Computed values

Ga5PAs4 (space group I-4m2) was studied in PET-MAD-S 1.6 (machine-learned potential), where its unit cell volume (20 atoms) equals 445.6 Å³ and its volume per atom equals 22.28 Å³.